First-principles data

calcium bismuth oxide (CaBi2O6) (No. 136) by r2SCAN → energy above hull 55 meV/atom, cohesive energy 4.08 eV/atom, density 7.24 g/cm³, formation energy with spin-orbit coupling -1.345 eV/atom
ScNaAs2O7 (No. 5) by r2SCAN → electrons per atom (filled shells, Sc 3d) 1.1, band centre from the valence band top (filled shells, Sc 3d) -2.65 eV, electrons per atom (filled shells, As 4s) 0.5, band centre from the valence band top (filled shells, As 4s) -8.26 eV, electrons per atom (filled shells, As 4p) 1.2, band centre from the valence band top (filled shells, As 4p) -4.44 eV
barium nickel titanium oxide (Ba4Ni5Ti4O20) (No. 156) by r2SCAN+U → largest atomic moment 1.67 μB, magnetisation 0.00 T, lead of parallel spins over the best other order -39.8 meV per magnetic atom
elemental selenium (Se) (No. 9) by r2SCAN+rVV10 shifted to the HSE06 gap → refractive index at 589 nm (along c) 3.57, refractive index at 589 nm (along b) 3.93, refractive index at 589 nm (perpendicular to the bc plane) 4.98; vs observed: Se (trigonal, P3121): refractive index = 3.46 (single crystal, at 3390 nm, along c, 296 K), refractive index = 2.737 (single crystal, at 1150 nm, in the basal plane, 296 K)